DFT results

KCoP3O9 in P-6c2; r²SCAN+U; TCW: -7.4 K
Sc2MnPdC in P4/mmm; DFT (r2SCAN); TCW: -616 K
BiCrTiO6 in P42nm; r²SCAN+U; TCW: -70 K
K2V3Br8 in C2/m; r²SCAN+U+rVV10; TCW: -5.2 K
BaCoOsO6 in P312; r²SCAN+U; TCW: -34 K
AcNiF6 in C2/m; r²SCAN+U; TCW: 2.1 K
RbPbCrCl6 in P312; r²SCAN+U+rVV10; TCW: -5.3 K
LaMo3(BO3)4 in R32; r²SCAN+U; TCW: -52 K
Ag2Mn2GeS6 in C2/m; DFT (r2SCAN); TCW: -32 K
PtRhF6 in C2; DFT (r2SCAN); TCW: -40 K
Sr12Co10O27 in P1; DFT (r2SCAN); TCW: -350 K
GdCu2InO4 in P-3m1; DFT (r2SCAN); TCW: -34 K
Gd3Sb5O12 in I-43m; DFT (r2SCAN); TCW: -4.3 K
Gd2TeSe2 in Immm; r²SCAN+rVV10; TCW: -29 K